[r²SCAN+D3(BJ)] La4Se3SF4 (Fmm2, #42) (remark: doubtful: it includes the strain energy of another functional's geometry): enthalpy of mixing ΔH_mix from the P-6m2 end members LaSF and LaSeF = 4.656 meV atom⁻¹